Computed values

Formula & Space group & Case & Theory & Remark & Result \\
\hline
monoclinic hafnium dioxide & - & Li-Ca pair ($\mathrm{Li_{i}}$–$\mathrm{Ca_{Hf}}$) & PBE0 & the host may rearrange around Ca_Hf–Li_i(+1); the host may rearrange around Ca_Hf(0) & pairing energy (positive means attraction) for $\mathrm{Ca_{Hf}}$[0] + $\mathrm{Li_{i}}$[+1] -> ($\mathrm{Ca_{Hf}}$–$\mathrm{Li_{i}}$)[+1] 0.16 eV \\
alpha-quartz silicon dioxide & #154 & Cu-C pair ($\mathrm{Cu_{i}}$–$\mathrm{C_{O}}$) & hybrid DFT (HSE06) & the host may rearrange around C_O–Cu_i(-3); C_O–Cu_i(-3) may not be converged; the host may rearrange around Cu_i(-1) & pairing energy (positive means attraction) for $\mathrm{C_{O}}$[-2] + $\mathrm{Cu_{i}}$[-1] -> ($\mathrm{C_{O}}$–$\mathrm{Cu_{i}}$)[-3] 0.15 eV \\